Simulation summary

- purple plague (gold dialuminide) (Fm-3m, no. 225): DFT-PBEsol total magnetic moment per formula unit 0.00 μB
- Li2VO2 (P-3m1, no. 164): DFT-r2SCAN total magnetic moment 0.00 μB/formula unit
- cubic Laves phase cerium dialuminide: DFT-r2SCAN net magnetic moment 1.09 μB/formula unit
- BaAuTeF (P4/nmm, no. 129): r2SCAN+rVV10 total spin moment per formula unit 0.00 μB
- LiScPtCd (F-43m): DFT-r2SCAN net magnetic moment 0.00 μB per formula unit
- TaNiRuPd (Pmmm, no. 47): DFT-r2SCAN total spin moment 0.59 μB/formula unit
- Al2CO (aluminium monoxycarbide) (P-4m2, no. 115): HSE06+D3 total magnetic moment 0.00 μB/formula unit
- Zr3CoIn (C2/m, no. 12): DFT-r2SCAN magnetic moment per formula unit 0.00 μB
- LaHfSbO6 (P312): DFT-HSE06 total spin moment 0.00 μB per formula unit
- Tl3Fe2Br2Cl7 (C2/m, no. 12): r2SCAN+U+rVV10 net magnetic moment 0.00 μB per formula unit
- CrCo2Os (Cmcm, no. 63): DFT-r2SCAN magnetic moment per formula unit 0.83 μB
- B-ditantalum pentoxide: DFT-r2SCAN total magnetic moment 0.00 μB/formula unit
- Mn2Os3Si (Immm, no. 71): DFT-r2SCAN (remark: the magnetic order is undecided) total magnetic moment per formula unit 0.00 μB
- CrSi2 (chromium disilicide) (Fm-3m, no. 225): HSEsol (remark: another spin order may be lower) total magnetic moment per formula unit 3.43 μB
- Ba3Mg4Ir4 (I4/mmm, no. 139): r2SCAN+rVV10 magnetic moment 0.00 μB/formula unit
- Sc11Ga4Al9 (Cmmm, no. 65): DFT-r2SCAN total magnetic moment per formula unit 0.00 μB
- MnFeCo2Ni8 (Fmm2, no. 42): DFT-PBEsol (remark: another spin order may be lower) total spin moment 13.39 μB per formula unit
- CsAg3Te2 (C2/m, no. 12): DFT-r2SCAN magnetic moment 0.00 μB/formula unit
- Fe4Pd6ZnAg (I4/mmm): AM05 (remark: another spin order may be lower) magnetic moment 13.72 μB per formula unit
- LuScO3 (lutetium scandium oxide) (P6_3cm, no. 185): DFT-r2SCAN magnetic moment 0.00 μB/formula unit
- Sr6O5(O2) (P4/nmm, no. 129): DFT-r2SCAN total magnetic moment per formula unit 0.00 μB
- WICl3 (Immm, no. 71): HSEsol total magnetic moment 0.00 μB per formula unit
- TaW4Sn (I4/mmm, no. 139): DFT-r2SCAN magnetic moment per formula unit 0.00 μB
- Cs2SrCdBiAs (Pmc2_1, no. 26): r2SCAN+rVV10 magnetic moment per formula unit 0.00 μB
- KHf2N3 (I4/mmm, no. 139): DFT-r2SCAN magnetic moment 0.00 μB/formula unit
- TaV2Al (P4/mmm, no. 123): DFT-r2SCAN net magnetic moment 0.00 μB/formula unit
- Sr8CoBi3N3 (P4/mmm): r2SCAN+rVV10 (remark: the magnetic order is undecided) total magnetic moment 3.0 μB per formula unit
- Ag2Cu2TeO6 (C2/m, no. 12): DFT-r2SCAN (remark: not the ground state) net moment 2.00 μB/formula unit
- Zn2Mo3O8 (P6_3mc, no. 186): DFT-r2SCAN total spin moment per formula unit 0.00 μB
- Rh2ZnTe (Fm-3m, no. 225): r2SCAN+rVV10 total magnetic moment per formula unit 0.00 μB
- SrMn2P2 (Pnma, no. 62): r2SCAN+rVV10 net moment 0.00 μB/formula unit
- MnHfF6 (R-3, no. 148): r2SCAN+U net magnetic moment 0.00 μB per formula unit